Simulation summary

When SrGe₄O₉ [No. 150] (temperature: 300, mass of: Sr, mass: 137.3) is calculated with Boltzmann equation in the hybrid HSE06, with Sr's mass set to 137.3, the mean width of the phonons, as a share of their frequency, at 300 K by the Boltzmann equation in HSE06, with one element's mass changed is 2.17 %, the share of the lattice thermal conductivity that is tunnelling between modes at 300 K by the Boltzmann equation in HSE06, with one element's mass changed is 30.04 %, the share of the heat-carrying phonons' scattering that is by four-phonon collisions at 300 K by the Boltzmann equation in HSE06, with one element's mass changed is 10.4 % and the free path beyond which half of the heat is carried at 300 K by the Boltzmann equation in HSE06, with one element's mass changed is 3.4 nm.